Compound & Space group & System & Theory & Remark & Result \\
\hline
AuGeP & C2 & electrons & HSE06 + SOC & - & S (300 K, doping 1e+18 cm⁻³) -353 μV K⁻¹; S (300 K, doping 1e+19 cm⁻³) -180 μV K⁻¹; S (300 K, doping 1e+20 cm⁻³) -79 μV K⁻¹; S (300 K, doping 1e+21 cm⁻³) -49 μV K⁻¹ \\
BiScV2O8 & P-3m1 & electrons & HSE06 + SOC & - & S (300 K, doping 1e+18 cm⁻³) -633 μV K⁻¹; S (300 K, doping 1e+19 cm⁻³) -435 μV K⁻¹; S (300 K, doping 1e+20 cm⁻³) -239 μV K⁻¹; S (300 K, doping 1e+21 cm⁻³) -64 μV K⁻¹ \\
CsSCN & No. 62 & n-type carriers & r2SCAN + SOC & - & S (300 K, doping 1e+18 cm⁻³) -624 μV K⁻¹; S (300 K, doping 1e+19 cm⁻³) -426 μV K⁻¹; S (300 K, doping 1e+20 cm⁻³) -232 μV K⁻¹; S (300 K, doping 1e+21 cm⁻³) -66 μV K⁻¹ \\
Cs$_{2}$Au$_{2}$SnS$_{4}$ & No. 70 & n-type carriers & HSE06 + SOC & - & S (300 K, doping 1e+18 cm⁻³) -374 μV K⁻¹; S (300 K, doping 1e+19 cm⁻³) -187 μV K⁻¹; S (300 K, doping 1e+20 cm⁻³) -58 μV K⁻¹; S (300 K, doping 1e+21 cm⁻³) -37 μV K⁻¹ \\
LaZnSn & No. 194 & n-type carriers & HSE06 + SOC & - & S (300 K, doping 1e+18 cm⁻³) -17 μV K⁻¹; S (300 K, doping 1e+19 cm⁻³) -17 μV K⁻¹; S (300 K, doping 1e+20 cm⁻³) -17 μV K⁻¹; S (300 K, doping 1e+21 cm⁻³) -14 μV K⁻¹ \\
K$_{2}$ZnCr$_{4}$O$_{14}$·2H$_{2}$O & No. 2 & n-type carriers & r2SCAN + SOC & The electrons are so heavy that they may hop rather than move in bands, which the calculation assumes & S (300 K, doping 1e+18 cm⁻³) -701 μV K⁻¹; S (300 K, doping 1e+19 cm⁻³) -502 μV K⁻¹; S (300 K, doping 1e+20 cm⁻³) -304 μV K⁻¹; S (300 K, doping 1e+21 cm⁻³) -109 μV K⁻¹ \\
Ag$_{3}$Sc(AsO$_{4}$)$_{2}$ & No. 12 & free holes & r2SCAN + SOC & The undoped crystal's own electrons and holes change the coefficient by 10 μV/K or more up to 10¹⁸ per cm³ at 900 K, and the second set's often at heavier doping and lower temperature too. Those values hang on the gap, and on giving electrons and holes the same relaxation time. r2SCAN usually makes a gap too narrow. HSE06 gives these bands a gap of 2.61 eV; The holes are so heavy that they may hop rather than move in bands, which the calculation assumes & S (300 K, doping 1e+18 cm⁻³) 762 μV K⁻¹; S (300 K, doping 1e+19 cm⁻³) 563 μV K⁻¹; S (300 K, doping 1e+20 cm⁻³) 365 μV K⁻¹; S (300 K, doping 1e+21 cm⁻³) 168 μV K⁻¹ \\
TlSmSe$_{2}$ & No. 166 & free holes & r2SCAN + SOC & - & S (300 K, doping 1e+18 cm⁻³) 332 μV K⁻¹; S (300 K, doping 1e+19 cm⁻³) 152 μV K⁻¹; S (300 K, doping 1e+20 cm⁻³) 45 μV K⁻¹ \\